Au3Co4YO12 [Im-3] | r2SCAN+U | electron DOS effective mass 3.6 m_0 | N_c at 300 K 1.7e+20 cm^-3 | CB1–CB2 separation 0.00 eV | valence-band hole effective mass 6.6 m_0 | hole DOS effective mass 16 m_0 | effective density of states in the valence band at 300 K 1.6e+21 cm^-3
LiAcS2O8 [P-3m1] | r²SCAN | ab-plane hole mass 1.4 m_0